Computed values

Compound, Space group, Theory, Result, measured
BeZnSn2As4, No. 82, "PBEsol, harmonic", "upper edge divided by lower edge of the lowest-frequency gap in the PBEsol phonon spectrum (1 if none) 1.89; phonon zero-point energy (ZPE) with the PBEsol functional 36.1 meV/atom; S_vib (298 K, PBEsol) 264.8 J/(mol K)", -
chalcopyrite ZnSiAs2, I-42d, "PBEsol, harmonic", "upper edge divided by lower edge of the lowest-frequency gap in the PBEsol phonon spectrum (1 if none) 1.48; phonon zero-point energy (ZPE) with the PBEsol functional 39.2 meV/atom; S_vib (298 K, PBEsol) 121.2 J/(mol K); harmonic C_v(298 K) from PBEsol 90.0 J/(mol K)", "standard entropy = 129 J/(mol K) (298 K, integrated from measured Cp, low-temperature calorimetry)"
chalcopyrite MgSiAs2, I-42d, "PBEsol, harmonic", "upper edge divided by lower edge of the lowest-frequency gap in the PBEsol phonon spectrum (1 if none) 1.14; phonon zero-point energy (ZPE) with the PBEsol functional 41.1 meV/atom; S_vib (298 K, PBEsol) 118.4 J/(mol K); harmonic C_v(298 K) from PBEsol 88.8 J/(mol K)", -